DFT (r2SCAN) predicts that ZrZn2F8 (space group C2/m) (at 300 K) has a lattice thermal conductivity κL of an individual 100 nm crystallite along the a axis of 1.8 W/(m K), a b-axis lattice thermal conductivity of a single 100 nm grain of 2.5 W/(m K) and a κL along c in a single 100 nm grain of 1.9 W/(m K).
DFT (r2SCAN) predicts that Eu2BN2Br (space group R-3m) (at 600 K) has a lattice thermal conductivity κL of an individual 100 nm crystallite along the a axis of 2.0 W/(m K), a b-axis lattice thermal conductivity of a single 100 nm grain of 2.0 W/(m K) and a κL along c in a single 100 nm grain of 1.1 W/(m K).
DFT (r2SCAN) gives NiAs-type MgSe (space group P63/mmc) (at 600 K) a lattice thermal conductivity κL of an individual 100 nm crystallite along the a axis of 1.9 W/(m K), a b-axis lattice thermal conductivity of a single 100 nm grain of 1.9 W/(m K) and a κL along c in a single 100 nm grain of 2.5 W/(m K).
r²SCAN+rVV10 gives Ag2GaAlTe4 (space group I-4) (at 300 K) a lattice thermal conductivity κL of an individual 100 nm crystallite along the a axis of 1.0 W/(m K), a b-axis lattice thermal conductivity of a single 100 nm grain of 1.0 W/(m K) and a κL along c in a single 100 nm grain of 0.87 W/(m K).
DFT (r2SCAN) predicts that NbKS2 (space group P63/mmc) (at 300 K) has a lattice thermal conductivity κL of an individual 100 nm crystallite along the a axis of 10 W/(m K), a b-axis lattice thermal conductivity of a single 100 nm grain of 10 W/(m K) and a κL along c in a single 100 nm grain of 3.7 W/(m K).
DFT (r2SCAN) predicts that AlMgLiH6 (space group P321) (at 600 K) has a lattice thermal conductivity κL of an individual 100 nm crystallite along the a axis of 3.7 W/(m K), a b-axis lattice thermal conductivity of a single 100 nm grain of 3.7 W/(m K) and a κL along c in a single 100 nm grain of 4.2 W/(m K).
DFT (r2SCAN) gives Sr3N2 (space group R-3) (at 300 K) a lattice thermal conductivity κL of an individual 100 nm crystallite along the a axis of 2.7 W/(m K), a b-axis lattice thermal conductivity of a single 100 nm grain of 2.7 W/(m K) and a κL along c in a single 100 nm grain of 1.5 W/(m K).
DFT (r2SCAN) predicts that scheelite-type lead(II) molybdate (at 300 K) has a lattice thermal conductivity κL of an individual 100 nm crystallite along the a axis of 1.3 W/(m K), a b-axis lattice thermal conductivity of a single 100 nm grain of 1.3 W/(m K) and a κL along c in a single 100 nm grain of 1.1 W/(m K).